First-principles data

* HfWN2 (space group P-6m2): SevenNet-0 (machine-learned potential) volume per atom 10.6 Å³ per atom